According to r2SCAN meta-GGA, tetragonal La5Rh4Si10 (#127) has a field gradient Vzz (Rh) of -1.19 ×10²¹ V/m² and a field gradient's asymmetry (Rh) of 0.74.
According to r2SCAN meta-GGA, monoclinic MoTa4Ti (#12) has a field gradient Vzz (Ti) of 0.47 ×10²¹ V/m², a field gradient's asymmetry (Ti) of 0.51, a quadrupole coupling size (Ti) of 2.84 MHz, a highest NQR line (Ti) of 0.591 MHz, a field gradient Vzz (Mo) of 3.94 ×10²¹ V/m² and a field gradient's asymmetry (Mo) of 0.12.
According to r2SCAN meta-GGA, tetragonal FeGe4La2Mn3 (#115) has a field gradient Vzz (La) of 0.74 ×10²¹ V/m², a field gradient's asymmetry (La) of 0.36, a quadrupole coupling size (La) of 3.69 MHz, a highest NQR line (La) of 0.780 MHz, a field gradient Vzz (Fe) of 3.72 ×10²¹ V/m² and a field gradient's asymmetry (Fe) of 0.02.
According to r2SCAN meta-GGA, NiAs-type MoN has a field gradient Vzz (Mo) of -0.95 ×10²¹ V/m², a field gradient's asymmetry (Mo) of 0.00, a quadrupole coupling size (Mo) of 0.505 MHz, a highest NQR line (Mo) of 0.152 MHz, a field gradient Vzz (N) of 1.21 ×10²¹ V/m² and a field gradient's asymmetry (N) of 0.00.